Simulation summary

RuO₂ (Pa-3) / r²SCAN / unit-cell volume 113.2 Å³ / number of atoms in the cell 12
Mn₂OsSi (Pmmm) / r²SCAN (remark: doubtful) / unit-cell volume (Z = 1) 49.58 Å³ / volume per atom 12.39 Å³
cubic perovskite BaMoO₃ (Pm-3m) / SCAN / unit-cell volume (5 atoms) 65.69 Å³ / volume per atom 13.14 Å³
2H-SrNiO₃ / PET-OMAD-S (machine-learned potential) / unit-cell volume 117.0 Å³ / number of atoms in the cell 10
KLiSe (P4/nmm) / MACE-MPA-0 (machine-learned potential) / unit-cell volume 148.2 Å³ / number of formula units Z 2 / volume per atom 24.70 Å³
chalcopyrite CuInS2 (I-42d) / PBE0 / unit-cell volume 344.0 Å³ / number of atoms in the cell 16 / volume per atom 21.50 Å³
KCaZrTaO₆ (F-43m) / SevenNet-l3i5 (machine-learned potential) / unit-cell volume (Z = 4) 551.1 Å³
Pb₃SnTe₄ (P4/mmm) / mBEEF / unit-cell volume 269.6 Å³ / number of atoms in the cell 8